First-principles data

According to r2SCAN+rVV10, Ba2SiTe4 (space group P21/m) has a mass that the first step gives off as Te of 7.8 %.